DFT results

We ran r2SCAN shifted to the HSE06 gap with spin–orbit coupling on Bi14MoO24 (I4/m, #87) and found that its calculated E_onset − Eg is 0.19 eV, its threshold energy for direct absorption of 10 per micrometer is 1.00 eV, its direct-transition absorption coefficient α(589 nm) is 4.5 per μm and its limiting efficiency of a 0.5-micrometre-thick solar cell based on the direct absorption spectrum is 17.3 %.
When L12 PtCu3 (+2.4% biaxial strain in the (001) plane) is calculated with PBEsol, the mean atomic volume is 12.5 Å³/atom.